DFT results

[r2SCAN+U shifted to the HSE06 gap] MgFe(SeO4)2 (I-4m2): refractive index at 589 nm (across c) = 1.83, refractive index at 589 nm (along c) = 1.97
[r2SCAN+rVV10 shifted to the HSE06 gap] K3La3USe8 (R-3m): refractive index at 589 nm (across c) = 2.26, refractive index at 589 nm (along c) = 2.07
[r2SCAN+U+rVV10 shifted to the HSE06 gap] MoO(OH) (P21/m): refractive index at 589 nm (perpendicular to the bc plane) = 2.10, refractive index at 589 nm (along b) = 2.19, refractive index at 589 nm (along c) = 2.21
[r2SCAN+rVV10 shifted to the HSE06 gap] RbNa2Sn2Br7 (Imm2): refractive index at 589 nm (along a) = 2.64, refractive index at 589 nm (along b) = 2.36, refractive index at 589 nm (along c) = 2.53